DFT results

V2NiPt8 (space group Immm) | DFT-r2SCAN | cell volume V 327.4 Å³ | number of atoms in the cell 22 | volume per atom 14.88 Å³
ordered Ba₀.₅Ca₀.₅Mg₂P₂ (space group Cmmm) | DFT-HSE06 | volume of the unit cell (20 atoms) 453.7 Å³ | volume per atom 22.68 Å³
Ag₂NiO₂ (space group R3̄m) | r2SCAN+U | volume of the conventional unit cell (hexagonal axes, 15 atoms) 178.7 Å³ | volume per atom 11.91 Å³
NaAu3ZrTe4 (space group Ima2) | SevenNet-l3i5 (machine-learned potential) | unit-cell volume 1163 Å³ | number of atoms in the cell 36
Ag₂S (space group P2₁2₁2₁) | r2SCAN+rVV10 | volume of the conventional unit cell 215.2 Å³ | number of atoms in the cell 12
V2Fe (space group Fddd) | DFT-r2SCAN | unit cell volume 292.1 Å³ | number of atoms in the cell 24
MgZrCo₄ (space group F4̄3m) | MACE-MPA-0 (machine-learned potential) | cell volume V (Z = 4) 326.7 Å³
BaSrMo₂O₆ (space group Fm3̄m) | DFT-r2SCAN | unit-cell volume 520.4 Å³ | number of formula units Z 4
MnS (space group I4̄m2) | DFT-r2SCAN | cell volume (Z = 2) 85.17 Å³
C₆H₄FNO (space group P2₁) | rVV10 | volume of the unit cell (Z = 2) 257.5 Å³ | volume per atom 9.903 Å³
K₃FeO₄ (space group I4̄2m) | DFT-PBE | cell volume (Z = 2) 311.0 Å³ | volume per atom 19.44 Å³
CaAuAl (space group Pnma) | DFT-r2SCAN | unit cell volume (Z = 4) 254.9 Å³
SnTaPt₂Se₈ (space group P2/m) | r2SCAN+rVV10 | cell volume V (12 atoms) 282.6 Å³ | volume per atom 23.55 Å³
B3AsO6 (space group Cc) | r2SCAN+rVV10 | unit-cell volume 463.2 Å³ | number of atoms in the cell 40 | volume per atom 11.58 Å³
Y2ScSi6 (space group P6/mmm) | LAK | unit cell volume (Z = 1) 166.1 Å³
Cd₄SeTe₂S (space group Pm) | Stillinger-Weber (force field) | cell volume 239.5 Å³ | number of formula units Z 1